First-principles data

Within r²SCAN+rVV10, AgAu2PS4 (I222) (remark: has imaginary modes; without LO-TO splitting) is found to have a highest optical phonon frequency at Γ of 521 cm⁻¹.
Within EAM (force field), the Pd-Cu compound Pd5Cu4 (I4/mmm, #139) (remark: without LO-TO splitting) is found to have a highest optical phonon frequency at Γ of 202 cm⁻¹.
Within DFT-r2SCAN, the yttrium zirconium nitride YZrN2 (R-3m, #166) (remark: without LO-TO splitting) is found to have a highest optical phonon frequency at Γ of 542 cm⁻¹.
Within PET-OMat-S (machine-learned potential), Mo2Co (I4/mcm) (remark: without LO-TO splitting) is found to have a highest optical phonon frequency at Γ of 342 cm⁻¹.